Formula & Symmetry & Functional & Result \\
\hline
SrCuInP2 & C2/m & DFT-r2SCAN & 3d-projected electron count per Cu site in the occupied bands 9.8; occupied Cu 3d band centre relative to the VBM -3.04 eV; 5s-projected electron count per In site in the occupied bands 1.1; occupied In 5s band centre relative to the VBM -6.84 eV; 5p-projected electron count per In site in the occupied bands 1.7; 3p-projected electron count per P site in the occupied bands 4.3 \\
ScZn4Ga2 & Cmmm & DFT-r2SCAN & 3d-projected electron count per Sc site in the occupied bands 2.0; Sc 3d-band center vs. EF (occupied states) -1.90 eV; 3d-projected electron count per Zn site in the occupied bands 10; Zn 3d-band center vs. EF (occupied states) -8.02 eV; 4s-projected electron count per Ga site in the occupied bands 1.3; Ga 4s-band center vs. EF (occupied states) -7.39 eV \\
Hg4As2O7 & Pnma & DFT-r2SCAN & 5d-projected electron count per Hg site in the occupied bands 9.9; occupied Hg 5d band centre relative to the VBM -5.45 eV; 4s-projected electron count per As site in the occupied bands 0.5; occupied As 4s band centre relative to the VBM -9.32 eV; 4p-projected electron count per As site in the occupied bands 1.2; occupied As 4p band centre relative to the VBM -5.38 eV \\
CeEuCuTeSe2 & Cmcm & r2SCAN+rVV10 & 4p-projected electron count per Se site in the occupied bands 4.6; occupied Se 4p band centre relative to the VBM -3.50 eV \\
C19H10AuClF4NPS & P-1 & r2SCAN+rVV10 & 2p-projected electron count per C site in the occupied bands 2.7; occupied C 2p band centre relative to the VBM -4.60 eV; 3p-projected electron count per P site in the occupied bands 2.7; occupied P 3p band centre relative to the VBM -4.40 eV; 3p-projected electron count per S site in the occupied bands 3.8; occupied S 3p band centre relative to the VBM -3.59 eV \\
CaGeSiO5 & C2/c & DFT-r2SCAN & 4s-projected electron count per Ge site in the occupied bands 0.6; occupied Ge 4s band centre relative to the VBM -8.21 eV; 4p-projected electron count per Ge site in the occupied bands 1.0; occupied Ge 4p band centre relative to the VBM -5.16 eV; 3p-projected electron count per Si site in the occupied bands 0.9; occupied Si 3p band centre relative to the VBM -4.37 eV \\
HoMoC2 & Pnma & DFT-r2SCAN & 5d-projected electron count per Ho site in the occupied bands 2.1; 4d-projected electron count per Mo site in the occupied bands 4.8; 2p-projected electron count per C site in the occupied bands 3.1; C 2p-band center vs. EF (occupied states) -3.42 eV \\
Y6Pd5Ga & Cmmm & DFT-r2SCAN & 4d-projected electron count per Y site in the occupied bands 2.0; Y 4d-band center vs. EF (occupied states) -2.33 eV; 4d-projected electron count per Pd site in the occupied bands 9.3; Pd 4d-band center vs. EF (occupied states) -3.35 eV; 4s-projected electron count per Ga site in the occupied bands 1.2; Ga 4s-band center vs. EF (occupied states) -6.38 eV \\